At the r²SCAN level, HfTiIr2 (Cmcm) shows a cell volume of 260.3 Å³ and a number of atoms in the cell of 16.
According to PBEsol, BaPtF$_{6}$ (R$\bar{3}$m, rhombohedral) has a unit cell volume (hexagonal axes, Z = 3) of 348.9 Å³ and a volume per atom of 14.54 Å³.